Calculated properties

Formula; Symmetry; Case; measured; Theory; Remark; Result
ZnBeSeTe; Pmm2; -; -; DFT (PBEsol); without LO-TO splitting; ω_max(Γ) 488 cm-1
AlNi₆As; P4/mmm; -; -; DFT (r2SCAN); -; "electric field gradient V_zz at Al -0.04 ×10²¹ V/m²; electric field gradient V_zz at As -1.63 ×10²¹ V/m²; asymmetry parameter of the electric field gradient at As 0.00; As quadrupolar coupling constant C_Q (absolute value) 12.3 MHz; highest As NQR frequency 6.14 MHz"
CaAgScS3; P21/m; Ca vacancy; -; r2SCAN with HSE06 band edges; further charges may be stable; "0–0 transition energy for electron capture starting from charge state +2 1.00 eV; reorganization energy for electron capture by the q = +2 defect 1.15 eV"
W₂Ag₂O₇; P-1; -; -; r2SCAN + SOC; -; intrinsic carrier conc. (T = 900 K) 1.1e+16 per cm³
NbBaO₂N; P4/mmm; -; -; DFT (r2SCAN); -; "distance to the convex hull 88 meV per atom; cohesive energy 6.25 eV atom⁻¹; ρ 6.60 g/cm³"
Ca₃PBr₃; Pm-3m; -; -; hybrid DFT (HSE06); without LO-TO splitting; ω_max(Γ) 226 cm-1
PuBr5Cl; Cm; -; -; r2SCAN+rVV10; -; computed band gap with SOC 0.00 eV
Mg2TeSe; P3m1; -; -; DFT (r2SCAN); signs depend on the cell's orientation; "nonlinear optical coefficient d33 -4.16 pm/V; nonlinear optical coefficient d31 2.70 pm/V; nonlinear optical coefficient d22 -0.83 pm/V"
FeMoO4Cl; P4/nmm; -; -; r2SCAN+U; -; "average Bader volume per Fe atom 8.5 Å³; average Bader volume per Mo atom 10.7 Å³; average Bader volume per O atom 17.0 Å³; average Bader volume per Cl atom 31.4 Å³"
MgAg9Zn2; P4/mmm; -; -; DFT (r2SCAN); -; electronic density of states at the Fermi level N(E_F) 0.28 per eV per atom
Cd2P3Cl; C2/c; -; -; HSE06 + SOC; -; undoped Seebeck coefficient at 900 K -390 μV K⁻¹
tetragonal KN3; I4/mcm; -; -; DFT (r2SCAN); -; "vib. free energy (50 K) 91 meV per atom; vib. free energy (100 K) 88 meV per atom; vib. free energy (200 K) 73 meV per atom; vib. free energy (298 K) 50 meV per atom; vib. free energy (600 K) -54 meV per atom; vib. free energy (1000 K) -243 meV per atom"
SmH₂I; R-3m; -; -; r2SCAN+rVV10; -; "Sm 5d PDOS per atom integrated over occupied states 2.0; VBM-referenced center of mass of the occupied Sm 5d partial DOS -3.16 eV; H 1s PDOS per atom integrated over occupied states 1.2; VBM-referenced center of mass of the occupied H 1s partial DOS -3.45 eV; I 5p PDOS per atom integrated over occupied states 5.2; VBM-referenced center of mass of the occupied I 5p partial DOS -2.59 eV"
K2LiInAs2; Cmce; interstitial As; -; r2SCAN+rVV10 with HSE06 band edges; -; emission FWHM at 300 K for hole capture in charge state -1 0.25 eV
InGaIrO6; P-31c; -; -; DFT (r2SCAN); -; "electric field gradient V_zz at In -0.82 ×10²¹ V/m²; asymmetry parameter of the electric field gradient at In 0.72; In quadrupolar coupling constant C_Q (absolute value) 15.3 MHz; highest In NQR frequency 2.45 MHz; electric field gradient V_zz at Ga 1.72 ×10²¹ V/m²; asymmetry parameter of the electric field gradient at Ga 0.06"
monoclinic InSe; C2/m; -; -; r2SCAN + SOC; -; "valence-band spin splitting Δ_v 0.00 meV; valence-band spin-splitting constant 0.00 eV Å; spin-splitting energy ΔE (CB) 0.00 meV; conduction band spin splitting parameter α_c 0.00 eV Å"
AgPt₂Ge₄; C2/m; -; -; DFT (r2SCAN); -; "λ at the reflectance dip 440 nm; R_min at the reflectivity dip 51 %"
Hf2Fe3Si; P63/mmc; (10-10) surface; -; r2SCAN+rVV10; -; work function φ 4.15 eV
spinel Ni₃S₄; -; -; formation enthalpy -0.446 eV/atom (298 K); revPBE+D3; D3 may have made this false; formation energy per atom -0.49 eV atom⁻¹
Hf₂Cu₂O₅; P2₁/c; -; -; DFT (r2SCAN); -; formation energy per atom -2.64 eV atom⁻¹
Sr3AlV2O9; P-3m1; -; -; r2SCAN+U; -; V atomic magnetic moment μ(V) 0.48 μ_B
CaO; -; -; shear modulus 80.59 GPa (300 K), Young's modulus 200 GPa (ceramic), Poisson's ratio 0.21 (300 K, isotropic average from elastic moduli), C11 223 GPa (NaCl type, single crystal, 298 K, adiabatic), C12 60 GPa; hybrid DFT (HSE06); -; "shear modulus (isotropic average) 80.4 GPa; polycrystalline elastic modulus E 195 GPa; Poisson's ratio (polycrystalline average) 0.215; single-crystal elastic constant C11 220 GPa; single-crystal elastic constant C12 61.4 GPa; single-crystal elastic constant C13 61.4 GPa"
ordered Ta₅Se₀.₅S₁.₅; P4mm; -; -; r2SCAN+rVV10; -; "average partial charge on tantalum by Bader partitioning 0.45 e; average partial charge on selenium by Bader partitioning -0.94 e; average partial charge on sulfur by Bader partitioning -1.17 e"
Zr₂Ni(101) contact to tellurium(10-10); -; -; -; r2SCAN+rVV10 with HSE06 band edges; this method failed a lab check: a barrier's change between two metals on one substrate; "Φ_Bn 0.23 eV; Φ_Bp 0.18 eV"